Computed values

Crystal	Space group	Case	Method	Remark	Result
monoclinic lead titanium oxide (PbTiO3)	C2/c, monoclinic	vacant oxygen site (VO), Wyckoff position 8f (0.1, 0.32, 0.42)	DD-RSH-CAM	further charges may be stable	(2+/0) thermodynamic transition level above the valence band edge 3.65 eV; (2+/0) thermodynamic transition level below the conduction band edge 1.09 eV
tetragonal FeMnS2	P-4m2, tetragonal	at T = 600 K	r²SCAN+rVV10	-	frequency below which phonons contribute 50% of κL 56 cm-1; frequency below which phonons contribute 90% of κL 140 cm-1